## Ba1 C2 N4 Zn1 (No. 61)
r²SCAN results
C$_{11}$: 48.8 GPa
C$_{12}$: 35.3 GPa
C$_{13}$: 39.0 GPa
C$_{22}$: 84.3 GPa
C$_{23}$: 42.3 GPa
C$_{33}$: 93.5 GPa

## In3 La8 (No. 12)
r²SCAN results
C$_{44}$: 31.9 GPa
C$_{55}$: 18.9 GPa
C$_{66}$: 25.9 GPa
C$_{15}$: 0.3 GPa
C$_{25}$: -3.2 GPa
C$_{35}$: -0.5 GPa

## La1 Mg1 Sc1 Zn1 (No. 99)
r²SCAN results
C$_{11}$: 63.1 GPa
C$_{12}$: 38.6 GPa
C$_{13}$: 41.0 GPa
C$_{33}$: 63.4 GPa
C$_{44}$: 37.2 GPa
C$_{66}$: 44.0 GPa

## C14H20CoN10O8 (P-1)
r²SCAN+rVV10 results
C$_{44}$: 22.3 GPa
C$_{55}$: 7.3 GPa
C$_{66}$: 2.7 GPa
C$_{14}$: -2.9 GPa
C$_{15}$: -4.2 GPa
C$_{16}$: 3.9 GPa

## Ag2 Cd1 S1 Si1 Te3 (No. 8)
r²SCAN+rVV10 results
C$_{11}$: 68.9 GPa
C$_{12}$: 30.6 GPa
C$_{13}$: 40.4 GPa
C$_{22}$: 75.1 GPa
C$_{23}$: 41.5 GPa
C$_{33}$: 57.3 GPa

## Hf1 Mg1 S5 Sr2 (No. 36)
r²SCAN results
C$_{44}$: 28.0 GPa
C$_{55}$: 23.7 GPa
C$_{66}$: 32.2 GPa

## C1 N1 Ti6 (No. 12)
r²SCAN results
remark: elastically unstable
C$_{11}$: 311 GPa
C$_{12}$: 79.6 GPa
C$_{13}$: 121 GPa
C$_{22}$: 272 GPa
C$_{23}$: 63.9 GPa
C$_{33}$: 305 GPa

## B1 K3 P2 (No. 15)
r²SCAN+rVV10 results
C$_{46}$: 3.6 GPa

## westerveldite (iron arsenide)
r²SCAN results
C$_{44}$: 93.2 GPa
C$_{55}$: 106 GPa
C$_{66}$: 111 GPa

## Ni2 Rh1 S4 (No. 2)
r²SCAN results
C$_{11}$: 205 GPa
C$_{12}$: 82.8 GPa
C$_{13}$: 80.5 GPa
C$_{22}$: 181 GPa
C$_{23}$: 70.5 GPa
C$_{33}$: 130 GPa

## C$_{8}$H$_{10}$KNO$_{6}$S (No. 2)
r²SCAN+rVV10 results
C$_{11}$: 36.5 GPa
C$_{12}$: 8.7 GPa
C$_{13}$: 17.8 GPa
C$_{22}$: 32.0 GPa
C$_{23}$: 9.8 GPa
C$_{33}$: 34.7 GPa

## V$_{2}$GeC MAX phase
r²SCAN results
C$_{11}$: 301 GPa
C$_{12}$: 132 GPa
C$_{13}$: 148 GPa
C$_{33}$: 303 GPa
C$_{44}$: 163 GPa

## Sn1 Y5 (No. 65)
r²SCAN results
C$_{11}$: 69.6 GPa
C$_{12}$: 31.9 GPa
C$_{13}$: 34.3 GPa
C$_{22}$: 75.3 GPa
C$_{23}$: 30.1 GPa
C$_{33}$: 68.4 GPa

## C$_{12}$H$_{24}$Cl$_{2}$CuN$_{4}$O$_{18}$Sr$_{2}$ (No. 2)
r²SCAN+rVV10 results
C$_{24}$: 1.0 GPa
C$_{25}$: 0.0 GPa
C$_{26}$: -1.3 GPa
C$_{34}$: -1.5 GPa
C$_{35}$: 0.2 GPa
C$_{36}$: 7.9 GPa

## monoclinic Rb$_{2}$KInF$_{6}$
r²SCAN results
C$_{44}$: 13.1 GPa
C$_{55}$: 11.3 GPa
C$_{66}$: 19.6 GPa
C$_{15}$: -1.1 GPa
C$_{25}$: 1.9 GPa
C$_{35}$: -2.4 GPa

## KSrAsO4·8H2O (I41md)
r²SCAN results
C$_{11}$: 75.1 GPa
C$_{12}$: 32.2 GPa
C$_{13}$: 28.4 GPa
C$_{33}$: 51.4 GPa
C$_{44}$: 11.2 GPa
C$_{66}$: 17.4 GPa